Simulation summary

r2SCAN+U predicts that NaCu4(AsO4)3 (C2/c) has a mean Bader charge on sodium atoms of 0.90 e, a mean Bader charge on copper atoms of 1.30 e, a mean Bader charge on arsenic atoms of 2.82 e and a mean Bader charge on oxygen atoms of -1.21 e.
DFT (r2SCAN) predicts that the (110) surface of NaTi4S8 (F-43m) has a work function of 5.6 eV.
PET-OMAD-S (machine-learned potential) gives Zn3Cu (Pmmm) a lowest Γ-point phonon frequency excluding acoustic modes (imaginary reported as negative) of 103.1 cm^-1.
r2SCAN + SOC gives MnZrI6 (P-31c) a Zr orbital magnetic moment (spin quantization axis along c) of -0.004 μ_B and a m_orb(Zr) for M ∥ [1 −1 0] of -0.003 μ_B.
r2SCAN+rVV10 predicts that C9H15NO (P2_1) has a magnitude of CQ(N) of 3.38 MHz and a position of the highest-frequency peak in the nitrogen NQR spectrum of 2.77 MHz.
r2SCAN+rVV10 with HSE06 band edges predicts that Na on Ba's site in BaTe (P63/mmc) (in the growth that favours it most) (remark: further charges may be stable) has an energy of defect formation with the Fermi level at the gap centre of 0.14 eV.
r2SCAN+rVV10 predicts that Cs2YbBr4 (I4/mmm) has an average volume per atom of 40 Å³/atom.
DFT (PBEsol) gives Ti3Au (P4/mmm) an incompressibility of 137 GPa.
r2SCAN with HSE06's shift predicts that amorphous Si68B17Al9Ba6 oxynitride with 21% N (remark: a learned potential made the glass) has a calculated optical band gap Eg from the Tauc plot of 5.710 eV and an index of refraction at 633 nm of 1.599.
DFT (r2SCAN) gives MgAg2Au8 (C2/m) an average volume per atom of 17 Å³/atom.
DFT (r2SCAN) predicts that SrYCuSe3 (Cmcm) has a ∂Eg/∂p of -19.0 meV/GPa, a calculated volumetric deformation potential of the energy gap of 0.98 eV, a calculated slope of the minimum direct gap vs. ln(V/V0) of -0.09 eV and a bulk modulus (K) of 51.2 GPa.
DFT (r2SCAN) gives Zn3MnVN4 (P31m) an average volume per atom of 12 Å³/atom.
DFT (r2SCAN) predicts that Co2MnS4 (Imma) has a magnetic moment per atom of 0.1 μB per atom.
hybrid DFT (HSE06) gives AgBi2Se3F (P2_1/m) a calculated Eg^dir of 1.46 eV, a bandgap calculated with spin–orbit coupling (SOC) of 0.61 eV and a calculated SOC-corrected minimum direct gap of 0.84 eV.
DFT (r2SCAN) predicts that NiRhPd2 (P4/mmm) has a formation energy per atom of 0.1 eV/atom.
r2SCAN+U predicts that BaCo(SO4)2 (P-1) has an rms atomic displacement of barium per Cartesian direction at 0 K of 0.042 Å, an rms atomic displacement of cobalt per Cartesian direction at 0 K of 0.044 Å, an rms atomic displacement of sulfur per Cartesian direction at 0 K of 0.043 Å and an rms atomic displacement of oxygen per Cartesian direction at 0 K of 0.065 Å.